DFT results

Formula; Space group; Functional; Density ρ [g/cm^3]; E_hull (compound itself excluded from the hull) [meV/atom]; Crystal binding energy relative to isolated atoms [eV/atom]; Density of states at the Fermi energy [per eV per atom]
KYbIn5; P4/mmm; r2SCAN; 5.90; 142; 2.38; 0.56